{"formula": "K3AcNp2Te6", "sg": "C2/m", "xc": "r2SCAN+rVV10", "μ_0M [T]": 0.20}